DFT results

Crystal & Symmetry & Method & Result & measured \\
\hline
PdAg4Zn5 & P4/mmm & DFT (r2SCAN) & energy above the convex hull 31 meV/atom; cohesive energy of the solid 2.44 eV per atom; electronic DOS g(EF) 0.27 per eV per atom; band-structure Sommerfeld coefficient γ_band 6.4 mJ/(mol K²); mass per unit volume 9.45 g/cm³ & - \\
Au3PdSr3 & C2/m, #12 & DFT (r2SCAN) & energy above the convex hull 14 meV/atom; cohesive energy of the solid 3.59 eV per atom; electronic DOS g(EF) 0.37 per eV per atom; band-structure Sommerfeld coefficient γ_band 6.16 mJ/(mol K²); mass per unit volume 8.28 g/cm³; formation energy per atom including spin-orbit coupling -0.764 eV per atom & - \\
Fe2GePt5 & Pbam, #55 & DFT (r2SCAN) & energy above the convex hull 58 meV/atom; cohesive energy of the solid 5.51 eV per atom; electronic DOS g(EF) 0.57 per eV per atom; band-structure Sommerfeld coefficient γ_band 10.72 mJ/(mol K²); mass per unit volume 16.49 g/cm³; formation energy per atom including spin-orbit coupling -0.278 eV per atom & - \\
Rh2WGa & P4/mmm & DFT (r2SCAN) & energy above the convex hull 15 meV/atom; cohesive energy of the solid 5.87 eV per atom; electronic DOS g(EF) 0.34 per eV per atom; band-structure Sommerfeld coefficient γ_band 3.20 mJ/(mol K²); mass per unit volume 13.59 g/cm³; formation energy per atom including spin-orbit coupling -0.439 eV per atom & - \\
Au2CuPd3 & Cmmm, #65 & DFT (r2SCAN) & energy above the convex hull 22 meV/atom; cohesive energy of the solid 3.93 eV per atom; electronic DOS g(EF) 0.49 per eV per atom; band-structure Sommerfeld coefficient γ_band 6.84 mJ/(mol K²); mass per unit volume 14.11 g/cm³; formation energy per atom including spin-orbit coupling -0.101 eV per atom & - \\
Fe4HfSb & F-43m, #216 & DFT (r2SCAN) & energy above the convex hull 85 meV/atom; cohesive energy of the solid 4.72 eV per atom; electronic DOS g(EF) 0.21 per eV per atom; band-structure Sommerfeld coefficient γ_band 2.94 mJ/(mol K²); mass per unit volume 9.97 g/cm³; formation energy per atom including spin-orbit coupling -0.122 eV per atom & - \\
BaCuIr2 & R3m, #160 & DFT (r2SCAN) & energy above the convex hull 44 meV/atom; cohesive energy of the solid 5.27 eV per atom; electronic DOS g(EF) 0.49 per eV per atom; band-structure Sommerfeld coefficient γ_band 4.60 mJ/(mol K²); mass per unit volume 10.6 g/cm³; formation energy per atom including spin-orbit coupling -0.231 eV per atom & - \\
AsCNbTa & P-3m1, #164 & DFT (r2SCAN) & energy above the convex hull 28 meV/atom; cohesive energy of the solid 6.93 eV per atom; electronic DOS g(EF) 0.31 per eV per atom; band-structure Sommerfeld coefficient γ_band 2.96 mJ/(mol K²); mass per unit volume 10.48 g/cm³; formation energy per atom including spin-orbit coupling -0.709 eV per atom & - \\
GeHfNi & Pnma, #62 & DFT (r2SCAN) & energy above the convex hull 37 meV/atom; cohesive energy of the solid 5.73 eV per atom; electronic DOS g(EF) 0.12 per eV per atom; band-structure Sommerfeld coefficient γ_band 0.87 mJ/(mol K²); mass per unit volume 11.33 g/cm³; formation energy per atom including spin-orbit coupling -0.765 eV per atom & - \\
Ir6Mg5Ta & Immm, #71 & DFT (r2SCAN) & energy above the convex hull 18 meV/atom; cohesive energy of the solid 5.46 eV per atom; electronic DOS g(EF) 0.33 per eV per atom; band-structure Sommerfeld coefficient γ_band 9.4 mJ/(mol K²); mass per unit volume 13.49 g/cm³; formation energy per atom including spin-orbit coupling -0.508 eV per atom & - \\
Fe4Rh3Pt2 & C2/m & DFT (r2SCAN) & energy above the convex hull 64 meV/atom; cohesive energy of the solid 5.35 eV per atom; electronic DOS g(EF) 0.57 per eV per atom; band-structure Sommerfeld coefficient γ_band 12.15 mJ/(mol K²); mass per unit volume 12.35 g/cm³; formation energy per atom including spin-orbit coupling -0.196 eV per atom & - \\
BaCaCu2 & Amm2 & DFT (r2SCAN) & energy above the convex hull 65 meV/atom; cohesive energy of the solid 3.00 eV per atom; electronic DOS g(EF) 0.68 per eV per atom; band-structure Sommerfeld coefficient γ_band 6.36 mJ/(mol K²); mass per unit volume 4.43 g/cm³ & - \\
ScTi2Fe9 & R-3m & DFT (r2SCAN) & energy above the convex hull 34 meV/atom; cohesive energy of the solid 4.74 eV per atom; electronic DOS g(EF) 0.40 per eV per atom; band-structure Sommerfeld coefficient γ_band 11.3 mJ/(mol K²); mass per unit volume 6.60 g/cm³ & - \\
CMnPtTi2 & P4/mmm, #123 & DFT (r2SCAN) & energy above the convex hull 132 meV/atom; cohesive energy of the solid 5.89 eV per atom; electronic DOS g(EF) 0.76 per eV per atom; band-structure Sommerfeld coefficient γ_band 9.00 mJ/(mol K²); mass per unit volume 8.81 g/cm³; formation energy per atom including spin-orbit coupling -0.711 eV per atom & - \\
AlPt2Sn & P2_1/m, #11 & DFT (r2SCAN) & energy above the convex hull 76 meV/atom; cohesive energy of the solid 5.34 eV per atom; electronic DOS g(EF) 0.31 per eV per atom; band-structure Sommerfeld coefficient γ_band 2.96 mJ/(mol K²); mass per unit volume 12.34 g/cm³; formation energy per atom including spin-orbit coupling -0.751 eV per atom & - \\
Ag5Se & P-62m, #189 & DFT (r2SCAN) & energy above the convex hull 78 meV/atom; cohesive energy of the solid 2.80 eV per atom; electronic DOS g(EF) 0.18 per eV per atom; band-structure Sommerfeld coefficient γ_band 2.58 mJ/(mol K²); mass per unit volume 9.47 g/cm³ & - \\
KNaPa2S5 & I4/mcm & DFT (r2SCAN) & energy above the convex hull 58 meV/atom; cohesive energy of the solid 5.05 eV per atom; electronic DOS g(EF) 0.19 per eV per atom; band-structure Sommerfeld coefficient γ_band 4.05 mJ/(mol K²); mass per unit volume 5.16 g/cm³; formation energy per atom including spin-orbit coupling -1.781 eV per atom & - \\
AsGe4Th5 & I4/m, #87 & DFT (r2SCAN) & energy above the convex hull 0.0 meV/atom; cohesive energy of the solid 5.88 eV per atom; electronic DOS g(EF) 0.32 per eV per atom; band-structure Sommerfeld coefficient γ_band 7.6 mJ/(mol K²); mass per unit volume 9.01 g/cm³; formation energy per atom including spin-orbit coupling -1.079 eV per atom & - \\
BaGe2In2 & Pnma, #62 & DFT (r2SCAN) & energy above the convex hull 8 meV/atom; cohesive energy of the solid 3.36 eV per atom; electronic DOS g(EF) 0.09 per eV per atom; band-structure Sommerfeld coefficient γ_band 1.05 mJ/(mol K²); mass per unit volume 5.98 g/cm³ & - \\
CoHf4Ni3 & Pmm2, #25 & DFT (r2SCAN) & energy above the convex hull 30 meV/atom; cohesive energy of the solid 5.96 eV per atom; electronic DOS g(EF) 0.67 per eV per atom; band-structure Sommerfeld coefficient γ_band 12.64 mJ/(mol K²); mass per unit volume 12.39 g/cm³; formation energy per atom including spin-orbit coupling -0.458 eV per atom & - \\
AlTb & Pbcm, #57 & DFT (r2SCAN) & energy above the convex hull 0.0 meV/atom; electronic DOS g(EF) 0.52 per eV per atom; band-structure Sommerfeld coefficient γ_band 2.44 mJ/(mol K²); mass per unit volume 6.59 g/cm³ & density = 6.621 g/cm³ (X-ray density) \\
LaCu3Ge & Cmcm & DFT (r2SCAN) & energy above the convex hull 96 meV/atom; cohesive energy of the solid 4.25 eV per atom; electronic DOS g(EF) 0.43 per eV per atom; band-structure Sommerfeld coefficient γ_band 5.05 mJ/(mol K²); mass per unit volume 7.56 g/cm³ & - \\
Co7Fe2Sc3 & R-3m, #166 & DFT (r2SCAN) & energy above the convex hull 42 meV/atom; cohesive energy of the solid 4.76 eV per atom; electronic DOS g(EF) 0.61 per eV per atom; band-structure Sommerfeld coefficient γ_band 17.3 mJ/(mol K²); mass per unit volume 6.75 g/cm³ & - \\
Au2Ba3In & P4/mmm, #123 & DFT (r2SCAN) & energy above the convex hull 40 meV/atom; cohesive energy of the solid 3.24 eV per atom; electronic DOS g(EF) 0.76 per eV per atom; band-structure Sommerfeld coefficient γ_band 10.74 mJ/(mol K²); mass per unit volume 7.51 g/cm³; formation energy per atom including spin-orbit coupling -0.670 eV per atom & - \\
Nb4SnC2S & P-6m2 & DFT (r2SCAN) & energy above the convex hull 0.0 meV/atom; cohesive energy of the solid 6.62 eV per atom; electronic DOS g(EF) 0.38 per eV per atom; band-structure Sommerfeld coefficient γ_band 7.12 mJ/(mol K²); mass per unit volume 7.62 g/cm³; formation energy per atom including spin-orbit coupling -0.722 eV per atom & - \\
FeGaHfRu & I-4m2, #119 & DFT (r2SCAN) & energy above the convex hull 169 meV/atom; cohesive energy of the solid 5.41 eV per atom; electronic DOS g(EF) 0.18 per eV per atom; band-structure Sommerfeld coefficient γ_band 1.68 mJ/(mol K²); mass per unit volume 11.43 g/cm³; formation energy per atom including spin-orbit coupling -0.371 eV per atom & - \\
Ir2Rh3W & Pmmn, #59 & DFT (r2SCAN) & energy above the convex hull 48 meV/atom; cohesive energy of the solid 6.61 eV per atom; electronic DOS g(EF) 0.94 per eV per atom; band-structure Sommerfeld coefficient γ_band 13.20 mJ/(mol K²); mass per unit volume 17.14 g/cm³; formation energy per atom including spin-orbit coupling -0.190 eV per atom & - \\
C6NbSc3Ta2 & C2/m, #12 & DFT (r2SCAN) & energy above the convex hull 1 meV/atom; cohesive energy of the solid 7.48 eV per atom; electronic DOS g(EF) 0.13 per eV per atom; band-structure Sommerfeld coefficient γ_band 3.6 mJ/(mol K²); mass per unit volume 7.81 g/cm³; formation energy per atom including spin-orbit coupling -0.800 eV per atom & - \\
ScTiZr & P-3m1, #164 & DFT (r2SCAN) & energy above the convex hull 83 meV/atom; cohesive energy of the solid 4.72 eV per atom; electronic DOS g(EF) 0.82 per eV per atom; band-structure Sommerfeld coefficient γ_band 5.76 mJ/(mol K²); mass per unit volume 4.68 g/cm³ & - \\
Pd2RhSn & P4/mmm, #123 & DFT (r2SCAN) & energy above the convex hull 72 meV/atom; cohesive energy of the solid 4.58 eV per atom; electronic DOS g(EF) 1.04 per eV per atom; band-structure Sommerfeld coefficient γ_band 9.84 mJ/(mol K²); mass per unit volume 11.49 g/cm³; formation energy per atom including spin-orbit coupling -0.355 eV per atom & - \\
CoPt2Zr6 & Amm2, #38 & DFT (r2SCAN) & energy above the convex hull 65 meV/atom; cohesive energy of the solid 6.14 eV per atom; electronic DOS g(EF) 0.87 per eV per atom; band-structure Sommerfeld coefficient γ_band 18.45 mJ/(mol K²); mass per unit volume 9.34 g/cm³; formation energy per atom including spin-orbit coupling -0.562 eV per atom & - \\
Ba2RuZn4 & I4/mmm, #139 & DFT (r2SCAN) & energy above the convex hull 79 meV/atom; cohesive energy of the solid 2.44 eV per atom; electronic DOS g(EF) 0.72 per eV per atom; band-structure Sommerfeld coefficient γ_band 11.83 mJ/(mol K²); mass per unit volume 5.23 g/cm³ & - \\